Q: What does r2SCAN+rVV10 give for Hf2TiS6 [C2/m]?
A: The u_rms(S) along a at 298 K is 0.093 Å, the √⟨u_b²⟩ of S at 298 K is 0.082 Å and the root-mean-square displacement of sulfur along the c axis at 298 K is 0.090 Å.